Computed values

Crystal & Symmetry & System & Method & Result & lab value \\
\hline
RuPd2Al3 & P4/mmm & - & r²SCAN & energy above the hull (EAH) 28 meV per atom; crystal binding energy relative to isolated atoms 5.09 eV/atom; total density of states (TDOS) at E_F 0.26 per eV per atom; band-structure Sommerfeld coefficient γ_band 3.66 mJ/(mol K²); theoretical density 7.91 g cm⁻³ & - \\
MnCo2Al2Ga2 & P4/mmm, No. 123 & superlattice with 2/2 periodicity & PBEsol+DMFT & electronic specific heat coefficient C_el/T 39.620 mJ/(mol K²) & - \\
Fe3N & P-6m2 & - & PBEsol+DMFT & electronic specific heat coefficient C_el/T 30.740 mJ/(mol K²) & - \\
Ca2Co4B4ON & Cmmm, No. 65 & ε = +2.4% along [100], all other strain components zero & PBEsol+DMFT & electronic specific heat coefficient C_el/T 24.83 mJ/(mol K²) & - \\
Co2Ga2Ge & P-3m1 & -1% biaxial strain in the (0001) plane & PBEsol+DMFT & electronic specific heat coefficient C_el/T 9.230 mJ/(mol K²) & - \\
LaCuN3 & R-3m, No. 166 & cell parameters taken from LaCuO3 & PBEsol+DMFT & electronic specific heat coefficient C_el/T 6.935 mJ/(mol K²) & - \\
Pd3Sn2 & Ibam, No. 72 & - & r²SCAN & energy above the hull (EAH) 95 meV per atom; crystal binding energy relative to isolated atoms 4.19 eV/atom; total density of states (TDOS) at E_F 0.41 per eV per atom; band-structure Sommerfeld coefficient γ_band 4.85 mJ/(mol K²); theoretical density 9.86 g cm⁻³; formation energy per atom including spin-orbit coupling -0.418 eV/atom & Pd3Sn2 (stannopalladinite, P63/mmc): density 9.79 g/cm³ (X-ray density) \\
Co4PdPt3 & I4/mmm & - & PBEsol+DMFT & electronic specific heat coefficient C_el/T 226.08 mJ/(mol K²) & - \\
YRh2Au & P4/mmm, No. 123 & - & r²SCAN & energy above the hull (EAH) 52 meV per atom; crystal binding energy relative to isolated atoms 5.21 eV/atom; total density of states (TDOS) at E_F 0.77 per eV per atom; band-structure Sommerfeld coefficient γ_band 7.24 mJ/(mol K²); theoretical density 11.92 g cm⁻³; formation energy per atom including spin-orbit coupling -0.611 eV/atom & - \\
K2S2 & P-62m, No. 189 & - & r2SCAN+rVV10 & vib. entropy (50 K) 18.0 J/(mol K); vib. entropy (100 K) 55.2 J/(mol K); vib. entropy (200 K) 110.8 J/(mol K); vib. entropy (298 K) 147.2 J/(mol K); vib. entropy (600 K) 214.4 J/(mol K); vib. entropy (1000 K) 265.2 J/(mol K) & - \\
Nb4NiGe & P4/mcc, No. 124 & - & r²SCAN & energy above the hull (EAH) 38 meV per atom; crystal binding energy relative to isolated atoms 6.01 eV/atom; total density of states (TDOS) at E_F 0.89 per eV per atom; band-structure Sommerfeld coefficient γ_band 12.66 mJ/(mol K²); theoretical density 8.52 g cm⁻³ & - \\
RhPtCu2 & R-3m, No. 166 & - & r²SCAN & energy above the hull (EAH) 74 meV per atom; crystal binding energy relative to isolated atoms 4.78 eV/atom; total density of states (TDOS) at E_F 0.89 per eV per atom; band-structure Sommerfeld coefficient γ_band 8.44 mJ/(mol K²); theoretical density 13.32 g cm⁻³; formation energy per atom including spin-orbit coupling -0.048 eV/atom & - \\